Compound; Symmetry; Theory; Result
ordered Si₀.₂₅Ge₀.₇₅O₂; P3m1; DFT (PBEsol); "volume of the unit cell 238.1 Å³; number of atoms in the cell 12"
AlIn₂As₃; Cm; DFT (PBEsol); "volume of the unit cell 314.5 Å³; number of formula units Z 2; volume per atom 26.21 Å³"
GaCsOSe; Pmm2; WC; "volume of the unit cell 101.3 Å³; number of atoms in the cell 4"
TaTiKO₅; Pnma; r2SCAN meta-GGA; "volume of the unit cell 450.2 Å³; number of formula units Z 4; volume per atom 14.07 Å³"
AlScY₂O₆; P4/mmm; SevenNet-l3i5 (machine-learned potential); "volume of the unit cell 116.6 Å³; number of atoms in the cell 10; volume per atom 11.66 Å³"
PbY₂Si; Amm2; optB86b-vdW; "volume of the unit cell 200.7 Å³; number of atoms in the cell 8"
Ba2SrPbTi4O12; Cm; MACE-MPA-0 (machine-learned potential); "volume of the unit cell 523.2 Å³; number of atoms in the cell 40"
TlCu₂LaBa₂O₇; Pmm2; DFT (PBE); "volume of the unit cell 202.1 Å³; number of formula units Z 1"